First-principles data

Within r²SCAN+rVV10, Ba(PF6)2 in P-4m2 is found to have a mean Ba Bader volume of 23.9 Å³, a mean P Bader volume of 2.2 Å³ and a mean F Bader volume of 14.5 Å³. Ca5MgPd6 in Immm was studied in r²SCAN, where its mean Ca Bader volume equals 13.3 Å³, its mean Mg Bader volume equals 6.4 Å³ and its mean Pd Bader volume equals 28.9 Å³. MgHfRh2Ga2 in P-3m1 was studied in r²SCAN, where its mean Mg Bader volume equals 5.5 Å³, its mean Hf Bader volume equals 14.0 Å³, its mean Rh Bader volume equals 22.4 Å³ and its mean Ga Bader volume equals 15.9 Å³. FeVSe2 in P-4m2 was studied in r²SCAN+rVV10, where its mean Fe Bader volume equals 13.3 Å³, its mean V Bader volume equals 11.2 Å³ and its mean Se Bader volume equals 29.1 Å³.